HgMg3Se3Te (#156) by r2SCAN+D3(BJ)-ATM => unit cell volume (8 atoms) 225.7 Å³, volume per atom 28.21 Å³
KInO2 (#166) by r2SCANh => volume of the conventional unit cell (hexagonal axes) 172.1 Å³, number of atoms in the cell 12
Ga2AlAsP4 (Amm2) by MACE-MPA-0 (machine-learned potential) => cell volume (16 atoms) 341.9 Å³, volume per atom 21.37 Å³
Zn3S2Se (#71) by PBEsol => unit cell volume (12 atoms) 199.6 Å³, volume per atom 16.63 Å³
InAlTe3 (#9) by PET-OMAD-S (machine-learned potential) => cell volume V (20 atoms) 658.4 Å³
delta-TaN (#225) by PBE => unit cell volume 86.21 Å³, number of atoms in the cell 8, volume per atom 10.78 Å³
Mo2PtNi (#47) by vdW-DF-cx => unit cell volume (Z = 1) 55.96 Å³
HfBi (#194) by OFR2 => volume of the unit cell 203.7 Å³, number of formula units Z 4
PdGe2 (#58) by GAM => unit cell volume 113.2 Å³, number of atoms in the cell 6
cubic Na3PSe4 (I-43m) by r2SCAN+rVV10 => unit-cell volume (Z = 2) 379.8 Å³
Zr4W2GaB10 (#187) by r²SCAN => volume of the unit cell (Z = 1) 181.1 Å³
AgTe2 (P-3m1) by r2SCAN+rVV10 => unit cell volume (3 atoms) 78.66 Å³
Cr2P (#141) by PET-OMat-S (machine-learned potential) => unit cell volume (12 atoms) 151.0 Å³
Nb3Al5 (#42) by MACE-MPA-0 (machine-learned potential) => volume of the conventional unit cell 536.7 Å³, number of atoms in the cell 32
CsPt2Ge2 (#69) by r²SCAN => unit cell volume (20 atoms) 527.2 Å³, volume per atom 26.36 Å³
ZrAgGa (Amm2) by r²SCAN => unit cell volume 109.6 Å³, number of formula units Z 2
LiLa2AuO2Se2 (#115) by PBEsol => cell volume 149.0 Å³, number of atoms in the cell 8
Al4NPAs2 (P-4m2) by BEEF-vdW => cell volume V (8 atoms) 151.1 Å³
V2Al (#63) by HSEsol => conventional cell volume (12 atoms) 160.7 Å³, volume per atom 13.39 Å³
Cu2Se3 (Immm) by MACE-MPA-0 (machine-learned potential) => unit cell volume (Z = 2) 199.4 Å³
Au2Ag3 (#43) by EAM (force field) => unit cell volume (40 atoms) 686.0 Å³, volume per atom 17.15 Å³
Ca2BiAt (#194) by r2SCAN+rVV10 => volume of the unit cell 291.4 Å³, number of atoms in the cell 8, volume per atom 36.42 Å³
Pb2ZrHfO6 (#123) by LDA => cell volume V (10 atoms) 137.4 Å³
SrSnTe2 (C2/m) by r²SCAN => cell volume V 565.4 Å³, number of formula units Z 4, volume per atom 35.34 Å³
Fr2AgF6 (#225) by PET-MAD-S 1.6 (machine-learned potential) => volume of the conventional unit cell 744.7 Å³, number of atoms in the cell 36, volume per atom 20.69 Å³
Mg2HgF6 (#162) by PBEsol => unit cell volume 114.8 Å³, number of formula units Z 1
wurtzite ZnS (P63mc) by LDA => volume of the conventional unit cell (Z = 2) 74.86 Å³, volume per atom 18.72 Å³
B2 NiAl (Pm-3m) by PBEsol => unit-cell volume 23.55 Å³, number of atoms in the cell 2
AgCoCl3 (#167) by r²SCAN => unit cell volume (hexagonal axes, 30 atoms) 609.3 Å³
TaWSi (#156) by PET-MAD-S 1.6 (machine-learned potential) => unit cell volume (3 atoms) 49.13 Å³
HfTa2SiC4 (P3m1) by r2SCAN-L => conventional cell volume 109.3 Å³, number of formula units Z 1
KAgB2H8 (P3m1) by PET-OMAD-S (machine-learned potential) => cell volume 153.4 Å³, number of formula units Z 1